Simulation summary

r2SCAN+rVV10 gives TaN (101̄0) (P6̄m2)/HoNiSb (100) (remark: this method failed a lab check: work of separation) an ideal work of separation (W_sep) of 1.98 J/m².
r2SCAN+rVV10 gives thallium copper tin sulfide (Tl₂CuSnS₄) (I4̄) an E_f of -0.4 eV atom⁻¹.
r2SCAN meta-GGA predicts that the (102) surface of Nb4CoSi (P4/mcc) (no spin) has a workfunction of 3.8 eV.
r2SCAN with HSE06 band edges predicts that La on H-terminated diamond(001) (remark: this method failed its lab check) has a ΦBn of 3.63 eV and a ΦBp of 1.67 eV.
r2SCAN+rVV10 predicts that lanthanum scandium selenide (La₃Sc₂Se₇) (C2/m) has a La 5d PDOS at EF (states/eV/La atom) of 0.23, a La 4f PDOS at EF (states/eV/La atom) of 0.045, a Sc 3d PDOS at EF (states/eV/Sc atom) of 0.36 and a Se 4p PDOS at EF (states/eV/Se atom) of 0.018.
HSE06 hybrid DFT predicts that MnPt₃Cu intermetallic (Cmcm) (remark: not the ground state) has a magnetization M of 1.0 μB/atom.
r2SCAN+U gives CrLi₄Mn₃O₁₆P₄ (Pm) a Curie–Weiss temperature of -44 K.
r2SCAN meta-GGA predicts that Ag₃PSe₄ (Pmn2₁) has a largest longitudinal component of the piezoelectric stress tensor in any direction of 0.37 C/m2, a maximum d33 over all directions of 10.4 pC/N, a maximum piezoelectric strain constant in shear of 16.8 pC/N, an unsigned hydrostatic piezo coefficient dh of 3.5 pC/N, a max. longitudinal piezo voltage constant g of 94.5 mV m/N and a (k_t²)_max of 2.1 %.
r2SCAN+U+rVV10 gives zinc manganese tin oxide (Zn₂MnSnO₆) (Imma) an E_f of -1.8 eV atom⁻¹.
r2SCAN meta-GGA gives cerium yttrium palladium selenide (CeYPdSe₃) (Cmcm) a principal component of the electric field gradient at the yttrium site of -1.62 ×10²¹ V/m² and an EFG asymmetry parameter η at the Y site of 0.99.
r2SCAN meta-GGA predicts that Hf₅Fe₂Cu intermetallic (Cm) has a cell volume per atom of 18 Å³/atom.
r2SCAN+U gives rubidium indium neptunium iodide (RbIn₂NpI₆) (R3) a cell volume per atom of 50 Å³/atom.
HSE06+SOC predicts that ytterbium magnesium antimonide (YbMg₂Sb₂) (P3̄m1) has an undoped electrical conductivity over relaxation time at 600 K of 0.0088 ×10¹⁸ per Ω m s and an undoped electrical conductivity over relaxation time at 900 K of 0.17 ×10¹⁸ per Ω m s.
HSE06 hybrid DFT predicts that Al₄C₂SSe (I4̄) has a cell volume per atom of 16 Å³/atom.
r2SCAN+D3(BJ) gives a sheet of BrFeO₃Sr₂ (P4/nmm) (1-layer slab) a cleavage energy Ecl of 0.3 J/m².
r2SCAN meta-GGA predicts that PtZr6N4 (Cmcm) has a real dielectric function ε1(633 nm) of -6.2 and an imaginary dielectric function ε2(633 nm) of 18.